Simulation summary

compound, expt., theory, Cv (T = 50 K) [J/(mol K)], Cv (T = 100 K) [J/(mol K)], Cv (T = 200 K) [J/(mol K)], Cv (T = 298 K) [J/(mol K)], Cv (T = 600 K) [J/(mol K)], Cv (T = 1000 K) [J/(mol K)]
AlTi2C MAX phase, "heat capacity 78 J/(mol K) (ceramic, 298 K)", r²SCAN, 5.6, 28.8, 61.6, 77.6, 92.8, 97.2